WMn2 in P63/mmc was studied in DFT (r2SCAN), where its ΔE<sub>hull</sub> equals 104 meV atom⁻¹, its energy of cohesion equals 4.70 eV atom⁻¹, its DOS at the Fermi level equals 0.68 per eV per atom, its bare electronic specific heat coefficient γ equals 4.80 mJ/(mol K²), its crystal density equals 12.35 g/cc and its heat of formation with spin-orbit effects included equals 0.110 eV atom⁻¹.